First-principles data

Crystal, Symmetry, Case, Method, Result
cubic pyrochlore calcium pyroniobate, -, -, r2SCAN meta-GGA, total magnetic moment per atom 0.00 μB/atom
PuCe2O4Te, "P4/mmm, no. 123", -, HSE06 hybrid DFT, calculated energy gap 0.62 eV
Ag5NiCl12, C2/m, -, r2SCAN+U+rVV10, total magnetic moment per atom 0.06 μB/atom
SbAs3N4O4, "P1, no. 1", -, r2SCAN+D4, calculated energy gap 2.58 eV
AlO(NO3), I-4, (110) surface, r2SCAN+rVV10, γ_surf 0.13 J/m2
Tl2CS3 (thallium(I) trithiocarbonate), "C2/c, no. 15", -, r2SCAN+rVV10, rms displacement u_rms of Tl along [100] at T = 298 K 0.194 Å; root-mean-square displacement of thallium atoms along b at 298 K 0.203 Å; √⟨u_c²⟩ of Tl at 298 K 0.180 Å; rms displacement u_rms of C along [100] at T = 298 K 0.138 Å; root-mean-square displacement of carbon atoms along b at 298 K 0.153 Å; √⟨u_c²⟩ of C at 298 K 0.146 Å
Ca-Cu-Al compound CaCu4Al8, "I4/mmm, no. 139", -, r2SCAN meta-GGA, √⟨u_c²⟩ of Ca at 298 K 0.078 Å; rms vibrational amplitude of calcium in a direction perpendicular to c at 298 K 0.075 Å; √⟨u_c²⟩ of Cu at 298 K 0.077 Å; rms vibrational amplitude of copper in a direction perpendicular to c at 298 K 0.088 Å; √⟨u_c²⟩ of Al at 298 K 0.086 Å; rms vibrational amplitude of aluminum in a direction perpendicular to c at 298 K 0.078 Å
R3m InGaZnO4(11-20) on Pnma GeS(100), -, -, r2SCAN+rVV10, work of separation per unit area 0.66 J/m2; minimum distance across the interface d_min 1.93 Å; dipole-induced potential shift at the interface -0.01 eV